First-principles data

r2SCAN predicts that Hf$_{2}$NTiZn (space group P4/mmm, No. 123) has an energy of formation of -0.89 eV/atom.

r2SCAN gives Al$_{2}$Ni$_{4}$ScZr (space group P$\bar{6}$m2, No. 187) an energy of formation of -0.61 eV/atom.

r2SCAN gives GeO$_{3}$Pb (space group R$\bar{3}$, No. 148) an energy of formation of -1.65 eV/atom.

r²SCAN+rVV10 predicts that Cl$_{5}$NaRbSc (space group C2/c, No. 15) has an energy of formation of -2.35 eV/atom.

r2SCAN gives BaMg$_{2}$O$_{8}$P$_{2}$ (space group R$\bar{3}$, No. 148) an energy of formation of -2.97 eV/atom.

r²SCAN+D4 predicts that CuRb$_{2}$S$_{4}$V (space group Fddd, No. 70) has an energy of formation of -1.20 eV/atom.

r²SCAN+U gives F$_{6}$Rb$_{3}$V (space group C2/m, No. 12) an energy of formation of -3.15 eV/atom.

rev-vdW-DF2 gives InZn$_{2}$Zr (space group I$\bar{4}$m2, No. 119) an energy of formation of -0.09 eV/atom.

r2SCAN predicts that AgGaY (space group P$\bar{6}$m2, No. 187) has an energy of formation of -0.57 eV/atom.

r2SCAN predicts that PrTi2Al20 (space group Fd-3m) has an energy of formation of -0.24 eV/atom.

r²SCAN+rVV10 gives Ag$_{2}$Cl$_{8}$PbRh (space group P$\bar{1}$, No. 2) an energy of formation of -0.88 eV/atom.

r2SCAN predicts that In$_{5}$IrYb (space group P4/mmm, No. 123) has an energy of formation of -0.46 eV/atom.

PBEsol gives Cd$_{2}$Hg$_{2}$STe$_{3}$ (space group R3m, No. 160) an energy of formation of -0.25 eV/atom.

r2SCAN predicts that Al$_{4}$AuNi (space group P4/mmm, No. 123) has an energy of formation of -0.48 eV/atom.

PBEsol gives CrMn$_{2}$Ni (space group Fm$\bar{3}$m, No. 225) (remark: doubtful) an energy of formation of 0.05 eV/atom.

r2SCAN gives Al$_{3}$CsSb$_{2}$Sn (space group Ama2, No. 40) an energy of formation of -0.25 eV/atom.